When LiInSiS4 (Imma) is calculated with r²SCAN+rVV10, the ΔEf is -0.9 eV/atom. When AgPS (Pnma) is calculated with DFT (PBEsol), the ΔEf is -0.1 eV/atom.